Crystal  Symmetry  Case  Theory  Mixing enthalpy ΔH_mix [meV per atom]  Interaction parameter of mixing Ω_mix [eV per shared site]  net spin magnetic moment per atom [μB per atom]  Mass per unit volume [g/cm³]  Excess volume relative to Vegard's law [%]
Mn₀.₁₂₅In₀.₈₇₅N  P6₃mc  statistically disordered mixed crystal  DFT (r2SCAN)  51.5  0.941  0.00  6.69  0.8